Computed values

Calculations on ordered Ba$_{0.5}$Ca$_{0.5}$IrN (P$\bar{4}$m2) with r2SCAN yield a cell volume V (6 atoms) of 111.5 Å³ and a volume per atom of 18.58 Å³.